Simulation summary

MACE-MPA-0 (machine-learned potential) run on Cr2TaMoC4 (space group Pmm2, No. 25) finished: volume per atom = 10 A^3/atom
r²SCAN run on YScNi (space group C2/m, No. 12) finished: electronic density of states at the Fermi level N(EF) = 0.81 per eV per atom
r²SCAN run on BaPd5P3 (space group Cmcm) finished: ε″ (interband, 3 eV) = 8.7, ε″ (interband, 5 eV) = 5.7
r²SCAN run on Cu2MgSiSe0.417S3.583 (space group Pmn21, No. 31), randomly substituted solid solution finished: ⟨dNN(Cu–Se)⟩ = 2.42 angstrom, ⟨dNN(Cu–S)⟩ = 2.30 angstrom, ⟨dNN(Mg–Se)⟩ = 2.56 angstrom, ⟨dNN(Mg–S)⟩ = 2.46 angstrom, ⟨dNN(Si–Se)⟩ = 2.27 angstrom, ⟨dNN(Si–S)⟩ = 2.15 angstrom
r²SCAN run on Ti8FeNi3 (space group P4/mmm) finished: resistivity–mean free path product along the worst axis = 26.2 ×10⁻¹⁶ Ω m²
r2SCAN shifted to the HSE06 gap run on SmCrS3 (space group Pnma, No. 62) (remark: 4f levels left out) finished: calculated absorption onset energy minus bandgap = 0.64 eV, photon energy at which the direct absorption coefficient reaches 10 μm⁻¹ = 2.18 eV, direct absorption coefficient at 589 nm = 7.0 per μm, ideal solar cell efficiency η (thickness L = 0.5 μm, direct absorption) = 18.1 %
r2SCAN with HSE06 band edges run on Sr2CaWO6 (space group I4/m), Li on Ca's site, in the growth that favours it most (remark: further charges may be stable; The perfect crystal gains by a distortion that a defect or a carrier set off in another calculation, so it is probably unstable at 0 K, and these numbers are for the undistorted form) finished: formation energy E_f of the defect with charge -1 for a Fermi level at the top of the valence band = 2.12 eV
r2SCAN+U run on Na6MnO4 (11-20) surface (space group P63mc, No. 186), terminated by Na (out of NaO) over O (out of NaO) and Na finished: sphere-integrated magnetisation of the outermost manganese atoms = 3.89 Bohr magnetons
r²SCAN run on K2Ce(NO3)6 (space group P21/c) finished: electric field gradient Vzz at K = -1.21 ×10²¹ V/m², asymmetry parameter of the electric field gradient at K = 0.81, unsigned quadrupole coupling constant (QCC) of K = 1.76 MHz, highest ν_NQR(K) = 0.969 MHz, electric field gradient Vzz at Ce = -3.32 ×10²¹ V/m², asymmetry parameter of the electric field gradient at Ce = 0.22
rMS-RPBEl run on ScTiCu4Ga2 (space group P4/mmm) (remark: doubtful: it includes the strain energy of another functional's geometry) finished: heat of formation = -0.2 eV atom⁻¹
r2SCAN+rVV10 run on CrMoS4 (space group P-6m2, No. 187) finished: single-crystal elastic constant C11 = 193 GPa, single-crystal elastic constant C12 = 45.2 GPa, single-crystal elastic constant C13 = 14.6 GPa, single-crystal elastic constant C33 = 37.8 GPa, single-crystal elastic constant C44 = 9.0 GPa
PET-OMat-S+D3(BJ) (machine-learned potential) run on 2H-WSe2 (space group P63/mmc), Ni substituting for W, 1 in 18 finished: ΔE_sub = 2.8 eV